Crystal	Space group	Functional	Result
MgNi₁₂Si₃	P4/mmm	DFT-PBEsol	conventional cell volume 170.6 Å³; number of formula units Z 1
Ga₃P₂Sb	I4̄m2	DFT-PBEsol	unit cell volume (12 atoms) 272.2 Å³
RhAlCa₂O₆	P2₁/c	DFT-r2SCAN	unit-cell volume (Z = 2) 213.2 Å³
PdIrSi₂	Pmn2₁	DFT (LDA)	unit cell volume (8 atoms) 112.2 Å³